Computed values

Task: estimate the r²SCAN result for MnPt₅Bi [P4/mmm].
Answer: Mn-site Vzz -0.43 ×10²¹ V/m², quadrupole asymmetry parameter for manganese 0.00, magnitude of e²qQ/h at the Mn site 3.47 MHz, highest pure quadrupole resonance frequency of manganese 1.04 MHz, Bi-site Vzz -13.8 ×10²¹ V/m² and quadrupole asymmetry parameter for bismuth 0.00

Task: estimate the r²SCAN result for NaTlW₂O₈ [P2/c].
Answer: W-site Vzz 14.4 ×10²¹ V/m² and quadrupole asymmetry parameter for tungsten 0.97

Task: estimate the r²SCAN result for La₃YPt₄ [P-1].
Answer: Y-site Vzz 1.63 ×10²¹ V/m² and quadrupole asymmetry parameter for yttrium 0.93

Q: What does r²SCAN give for Ag₆InO₈Cl [Fm-3m]?
A: The Ag-site Vzz is -4.73 ×10²¹ V/m², the quadrupole asymmetry parameter for silver is 0.58, the In-site Vzz is 0.00 ×10²¹ V/m², the Cl-site Vzz is 0.00 ×10²¹ V/m², the O-site Vzz is -7.94 ×10²¹ V/m² and the quadrupole asymmetry parameter for oxygen is 0.00.

Task: estimate the r2SCAN+rVV10 result for BaAg2SiTeS3 [P1].
Answer: Ba-site Vzz -3.61 ×10²¹ V/m², quadrupole asymmetry parameter for barium 0.85, magnitude of e²qQ/h at the Ba site 20.6 MHz, highest pure quadrupole resonance frequency of barium 11.4 MHz, Si-site Vzz 1.55 ×10²¹ V/m² and quadrupole asymmetry parameter for silicon 0.55

Q: What does r2SCAN+rVV10 give for Cs₂SeI [I4/mmm]?
A: The I-site Vzz is -7.04 ×10²¹ V/m², the quadrupole asymmetry parameter for iodine is 0.00, the magnitude of e²qQ/h at the I site is 117 MHz and the highest pure quadrupole resonance frequency of iodine is 35.1 MHz.

Q: What does r²SCAN give for SrAu₄Ge₃ [P4/mmm]?
A: The Sr-site Vzz is -1.87 ×10²¹ V/m², the quadrupole asymmetry parameter for strontium is 0.00, the magnitude of e²qQ/h at the Sr site is 13.8 MHz and the highest pure quadrupole resonance frequency of strontium is 2.30 MHz.

Task: estimate the r²SCAN result for NaMgRuCl6 [P-31c].
Answer: Na-site Vzz -0.30 ×10²¹ V/m², quadrupole asymmetry parameter for sodium 0.01, magnitude of e²qQ/h at the Na site 0.747 MHz, highest pure quadrupole resonance frequency of sodium 0.374 MHz, Mg-site Vzz 0.31 ×10²¹ V/m² and quadrupole asymmetry parameter for magnesium 0.00

Task: estimate the r2SCAN+rVV10 result for LiInHfCl₆ [P-31c].
Answer: Cl-site Vzz 6.29 ×10²¹ V/m², quadrupole asymmetry parameter for chlorine 0.38, magnitude of e²qQ/h at the Cl site 12.4 MHz and highest pure quadrupole resonance frequency of chlorine 6.36 MHz

Task: estimate the r²SCAN result for Sc3CSbN [P-3m1].
Answer: C-site Vzz 0.86 ×10²¹ V/m², quadrupole asymmetry parameter for carbon 0.00, Sb-site Vzz -36.8 ×10²¹ V/m², quadrupole asymmetry parameter for antimony 0.00, magnitude of e²qQ/h at the Sb site 483 MHz and highest pure quadrupole resonance frequency of antimony 145 MHz

Task: estimate the r²SCAN result for LaMg8Pd4 [I4/mmm].
Answer: La-site Vzz 5.92 ×10²¹ V/m², quadrupole asymmetry parameter for lanthanum 0.00, magnitude of e²qQ/h at the La site 29.5 MHz, highest pure quadrupole resonance frequency of lanthanum 6.32 MHz, Pd-site Vzz -8.82 ×10²¹ V/m² and quadrupole asymmetry parameter for palladium 0.38

Task: estimate the r²SCAN result for NiAs-type BeSe.
Answer: Be-site Vzz 0.03 ×10²¹ V/m², quadrupole asymmetry parameter for beryllium 0.00, magnitude of e²qQ/h at the Be site 0.038 MHz, highest pure quadrupole resonance frequency of beryllium 0.019 MHz, Se-site Vzz -3.99 ×10²¹ V/m² and quadrupole asymmetry parameter for selenium 0.00

Task: estimate the r²SCAN result for Ag₇PaSe₆ [R3].
Answer: Pa-site Vzz 12.4 ×10²¹ V/m² and quadrupole asymmetry parameter for protactinium 0.00

Task: estimate the r2SCAN+rVV10 result for BaSnSe₂F [P4/nmm].
Answer: F-site Vzz 1.06 ×10²¹ V/m² and quadrupole asymmetry parameter for fluorine 0.00

Q: What does r²SCAN give for La₂ThPN₅ [I4/mcm]?
A: The La-site Vzz is -19.3 ×10²¹ V/m², the quadrupole asymmetry parameter for lanthanum is 0.08, the magnitude of e²qQ/h at the La site is 96.1 MHz, the highest pure quadrupole resonance frequency of lanthanum is 20.6 MHz, the Th-site Vzz is -6.07 ×10²¹ V/m² and the quadrupole asymmetry parameter for thorium is 0.00.

Task: estimate the r²SCAN result for Ba₅Sr₅Mg₂ [C2/m].
Answer: Mg-site Vzz -0.69 ×10²¹ V/m², quadrupole asymmetry parameter for magnesium 0.41, magnitude of e²qQ/h at the Mg site 3.31 MHz and highest pure quadrupole resonance frequency of magnesium 0.964 MHz